- rhombohedral Ba2NF(10-14) on orthorhombic Nd2S3(100): r²SCAN+rVV10 with HSE06 band edges (remark: 4f levels left out) valence offset (film less substrate) 0.97 eV, conduction offset (film less substrate) 1.38 eV
- tetragonal SrO2(001) on tetragonal ZnGa2S4(100): r²SCAN+rVV10 with HSE06 band edges valence offset (film less substrate) 1.65 eV, conduction offset (film less substrate) 2.78 eV
- cubic KCl(110) on rhombohedral CsICl2(10-11): r²SCAN+rVV10 with HSE06 band edges valence offset (film less substrate) -1.50 eV, conduction offset (film less substrate) 1.89 eV
- tetragonal Cu2HgGeS4(110) on rhombohedral RbSmO2(10-14): r²SCAN+rVV10 with HSE06 band edges (remark: 4f levels left out) valence offset (film less substrate) 0.91 eV, conduction offset (film less substrate) -2.89 eV
- cubic PbS(110) on cubic BaSnO3(110), coincidence cell 2: r²SCAN+rVV10 with HSE06 band edges valence offset (film less substrate) 3.38 eV, conduction offset (film less substrate) 1.24 eV
- t-ZrO2(100) on TiO2(112) [I4_1/amd]: r²SCAN+rVV10 with HSE06 band edges valence offset (film less substrate) 0.441 eV, conduction offset (film less substrate) 2.54 eV
- tetragonal TlInSe2(211) on orthorhombic BaB2Se6(001): r²SCAN+rVV10 with HSE06 band edges valence offset (film less substrate) 1.40 eV, conduction offset (film less substrate) -0.240 eV
- Cmce LaOS(110) on P-3m1 La2O2Se(0001): r²SCAN+rVV10 with HSE06 band edges valence offset (film less substrate) 0.54 eV, conduction offset (film less substrate) -0.21 eV
- I-42d AgAlSe2(101) on I-42d AgGaS2(101): r²SCAN+rVV10 with HSE06 band edges valence offset (film less substrate) 0.179 eV, conduction offset (film less substrate) 0.220 eV
- orthorhombic Sr3As4(010) on stannite-type Ag2ZnSnS4(001): r²SCAN+rVV10 with HSE06 band edges valence offset (film less substrate) 0.556 eV, conduction offset (film less substrate) 0.362 eV
- B3 AlSb(110) on cubic Si(110): r²SCAN+rVV10 with HSE06 band edges valence offset (film less substrate) -0.27 eV, conduction offset (film less substrate) 0.17 eV
- cubic CdS(110) on cubic CuI(110): r²SCAN+rVV10 (remark: not checked against measurements) valence offset (film less substrate) -1.63 eV, conduction offset (film less substrate) -1.65 eV